Crystal & Symmetry & Functional & Result \\
\hline
Ga$_2$SrGeSiO$_8$ & P2$_1$/c & the Bethe-Salpeter equation (on r2SCAN's bands) & binding energy of the lowest singlet exciton by the Bethe-Salpeter equation 0.856 eV; height of the first bright exciton above the lowest singlet 44 meV; separation of the lowest singlet from the first that isn't dark 44 meV; total oscillator strength of the first bright exciton 0.16 per nm³; best-polarised oscillator strength of the first bright exciton 0.5 per nm³; height of the lowest singlet exciton above the lowest triplet 189.7 meV \\
SnZr$_3$O$_8$ & Pmmm & the Bethe-Salpeter equation (on r2SCAN's bands) & binding energy of the lowest singlet exciton by the Bethe-Salpeter equation 0.303 eV; separation of the lowest singlet from the first that isn't dark 298 meV \\
As$_6$S$_4$ & P$\bar{4}$m2 & the Bethe-Salpeter equation (on r2SCAN's bands) & binding energy of the lowest singlet exciton by the Bethe-Salpeter equation 0.229 eV; separation of the lowest singlet from the first that isn't dark 0.000 meV \\
Rb3Tl4Br7 & Cmmm & the Bethe-Salpeter equation (on r2SCAN's bands) & binding energy of the lowest singlet exciton by the Bethe-Salpeter equation 0.271 eV; height of the first bright exciton above the lowest singlet 12 meV; separation of the lowest singlet from the first that isn't dark 0.000 meV \\